Calculated properties

At the r2SCAN+U level, BaTmFe4O7 (P21) shows an oxygen 2p occupation number per atom of 5.2 and an occupied O 2p band center relative to the valence band maximum of -3.93 eV.
At the r2SCAN level, Ti4CuGa3 (#123) shows a gallium 4p occupation number per atom of 2.4 and a Ga 4p-band center vs. E_F (occupied states) of -3.29 eV.